Calculated properties

CdCu2Se3SnTe (Cm, No. 8) / DFT-r2SCAN / unit-cell volume (16 atoms) 414.6 Å³ / volume per atom 25.91 Å³
defect chalcopyrite Al2Se4Zn / DFT-PBE / cell volume V 347.7 Å³ / number of formula units Z 2
SiC (Pmm2) / rev-vdW-DF2 / unit cell volume (8 atoms) 108.7 Å³ / volume per atom 13.58 Å³
BaHfSi3O9 (P-6c2) / PET-MAD-S 1.6 (machine-learned potential) / unit-cell volume (Z = 2) 397.5 Å³ / volume per atom 14.20 Å³
Lu2Si2O7 (C2/m) / r²SCAN+rVV10 / unit cell volume (Z = 2) 275.4 Å³
L12 Al3U / r²SCAN+D3 / volume of the unit cell (4 atoms) 77.44 Å³
Ta2Mo5 (R-3m) / r²SCAN+SOC / unit-cell volume (hexagonal axes, Z = 3) 340.5 Å³ / volume per atom 16.21 Å³
Ba4O12Ti3Zr (I4mm, No. 107) / DFT-r2SCAN / cell volume V (40 atoms) 534.8 Å³
AlKO2 (I-42d, No. 122) / MACE-MPA-0 (machine-learned potential) / cell volume 240.4 Å³ / number of atoms in the cell 16
zinc-blende AlAs (F-43m, No. 216) / PET-OMat (a learned potential that was trained on PBE), at its own relaxed structure and not DFT's / volume of the unit cell (8 atoms) 188.3 Å³
NbSF2 (P4/mmm) / PET-MAD-S 1.6 (machine-learned potential) / unit cell volume 78.07 Å³ / number of formula units Z 1
CoN3Sr3 (P6_3/m, No. 176) / DFT-r2SCAN / unit cell volume (Z = 2) 264.7 Å³
Cl2Pb (P4_2/mnm, No. 136) / MACE-MPA-0 (machine-learned potential) / unit cell volume 208.3 Å³ / number of atoms in the cell 6 / volume per atom 34.72 Å³
NH6AsO4 (I-42d) / revPBE+D3 / cell volume V 450.7 Å³ / number of formula units Z 4 / volume per atom 9.390 Å³
SeTeW (P6_3mc, No. 186) / DFT (LDA) / cell volume V 131.0 Å³ / number of formula units Z 2
Au2Ni2Y5 (Cmce, No. 64) / DFT-r2SCAN / unit cell volume 836.6 Å³ / number of formula units Z 4 / volume per atom 23.24 Å³